| Crystal | Symmetry | Theory | Result |
|---|---|---|---|
| In2Al2N3Sb | Cm | DFT-PBEsol | volume of the conventional unit cell 269.3 Å³; number of atoms in the cell 16; volume per atom 16.83 Å³ |
| rhombohedral LaHBrI | #160 | PET-MAD-S 1.6+D3(BJ) (machine-learned potential) | volume of the conventional unit cell (hexagonal axes) 332.6 Å³; number of atoms in the cell 12; volume per atom 27.72 Å³ |
| trigonal GaAl3P2As2 | #156 | r2SCAN+rVV10 | volume of the conventional unit cell 172.0 Å³; number of formula units Z 1; volume per atom 21.50 Å³ |
| trigonal Au2CrO2 | #164 | r2SCAN+rVV10 | volume of the conventional unit cell 64.52 Å³; number of atoms in the cell 5; volume per atom 12.90 Å³ |
| monoclinic Cs4HfO4 | #12 | DFT-r2SCAN | volume of the conventional unit cell (18 atoms) 464.3 Å³ |
| hexagonal FrZnBi | #187 | r2SCAN+rVV10 | volume of the conventional unit cell 117.6 Å³; number of formula units Z 1 |
| rhombohedral CaAu4In2Sn | #166 | SOGGA | volume of the conventional unit cell (hexagonal axes) 490.3 Å³; number of formula units Z 3; volume per atom 20.43 Å³ |
| orthorhombic Ir3AlPb2I2 | #44 | rev-vdW-DF2 | volume of the conventional unit cell 391.0 Å³; number of formula units Z 2 |
| rhombohedral KSiB3 | #166 | r2SCAN+rVV10 | volume of the conventional unit cell (hexagonal axes) 383.7 Å³; number of atoms in the cell 30; volume per atom 12.79 Å³ |
| rhombohedral Li2CN2 | #166 | r2SCAN0 | volume of the conventional unit cell (hexagonal axes, 15 atoms) 156.3 Å³ |
| tetragonal Sr2HfZrO6 | #87 | DFT-PBEsol | volume of the conventional unit cell (20 atoms) 271.8 Å³ |
| monoclinic Cu2GeSn3O6 | #8 | MACE-MPA-0 (machine-learned potential) | volume of the conventional unit cell 395.2 Å³; number of formula units Z 2 |
| WMoSi4 | P21/m | DFT-PBE | volume of the conventional unit cell 163.6 Å³; number of formula units Z 2 |
| cubic SrPbGe2O6 | #225 | DFT-PBEsol | volume of the conventional unit cell (Z = 4) 449.1 Å³; volume per atom 11.23 Å³ |
| rhombohedral HfZrSe4 | #166 | MACE-MPA-0 (machine-learned potential) | volume of the conventional unit cell (hexagonal axes) 395.9 Å³; number of formula units Z 3 |
| tetragonal Ni3AlS4 | #121 | DFT-PBEsol | volume of the conventional unit cell 260.0 Å³; number of formula units Z 2 |
| rhombohedral RbLaRu2O6 | #155 | DFT-r2SCAN | volume of the conventional unit cell (hexagonal axes, Z = 3) 371.1 Å³ |
| monoclinic Li4AlTiSi2O8(PO4) | #9 | DFT-r2SCAN | volume of the conventional unit cell 874.4 Å³; number of formula units Z 4; volume per atom 10.41 Å³ |
| orthorhombic SrRh5P2 | #71 | DFT-r2SCAN | volume of the conventional unit cell 252.5 Å³; number of formula units Z 2 |
| rhombohedral Hf4CN3 | #166 | PET-OMat-S (machine-learned potential) | volume of the conventional unit cell (hexagonal axes, 24 atoms) 285.4 Å³ |
| Ca4YO5 | I4/mmm | DFT-r2SCAN | volume of the conventional unit cell (Z = 2) 274.6 Å³ |
| tetragonal Cs4In4PoTe3 | #107 | DFT-r2SCAN | volume of the conventional unit cell (24 atoms) 1071 Å³ |
| tetragonal Ba2LaAg3O6 | #123 | SevenNet-0 (machine-learned potential) | volume of the conventional unit cell (12 atoms) 221.3 Å³ |
| huntite (CaMg3(CO3)4) | - | DFT-r2SCAN | volume of the conventional unit cell (hexagonal axes, 60 atoms) 608.4 Å³ |
| orthorhombic GeS2 | #55 | DFT-r2SCAN | volume of the conventional unit cell 294.2 Å³; number of atoms in the cell 12 |
| monoclinic K2AlInSb2 | #8 | DFT-r2SCAN | volume of the conventional unit cell (12 atoms) 416.0 Å³; volume per atom 34.67 Å³ |
| tetragonal Ti4IrZn3 | #123 | DFT-HSE06 | volume of the conventional unit cell 120.9 Å³; number of formula units Z 1; volume per atom 15.12 Å³ |
| orthorhombic YMgTe2 | #38 | r2SCAN+rVV10 | volume of the conventional unit cell 228.6 Å³; number of atoms in the cell 8; volume per atom 28.57 Å³ |
| VNi | Cmmm | DFT (LDA) | volume of the conventional unit cell (8 atoms) 90.02 Å³; volume per atom 11.25 Å³ |
| rhombohedral La2Ir3Hg | #166 | HSE12s | volume of the conventional unit cell (hexagonal axes, Z = 3) 359.4 Å³ |
| NaLaHfO4 | P4/nmm | PET-OMat-S (machine-learned potential) | volume of the conventional unit cell (14 atoms) 211.5 Å³ |
| Nd2Ti2O7 | P21 | DFT-r2SCAN | volume of the conventional unit cell 546.0 Å³; number of atoms in the cell 44 |